Calculated properties

Q: What does rVV10 give for SbAs3S2Se4 [Cm] (remark: doubtful: the cell and its end members may not have kept one structure)?
A: The energy of mixing from Sb2SSe2 and As2SSe2 in the R-3m structure is 8.360 meV/atom.